Calculated properties

RuNi2Ga [P4/mmm]
functional: r²SCAN
remark: doubtful; another spin order may be lower
total magnetic moment: 2.16 μB/formula unit